Bi3GaS6 [Cmc21, No. 36], Mg dopant on a Ga site (Mg_Ga), growth conditions most conducive to defect formation by r²SCAN+rVV10 with HSE06 band edges -> formation energy with Fermi level in mid gap 0.83 eV